PaMn2Tl3S6 (#12)
functional: HSE
calculated minimum vertical gap between the valence and conduction bands: 1.89 eV
bandgap calculated with spin–orbit coupling (SOC): 1.75 eV